{"compound": "Al₆Ba₅O₁₄", "space_group": "Cmc2₁, #36", "method": "an optimally tuned hybrid (PBE-based, with a spin-orbit correction)", "calculated optimally tuned hybrid-functional separation between the lowest direct gap and the fundamental gap [eV]": 0.16}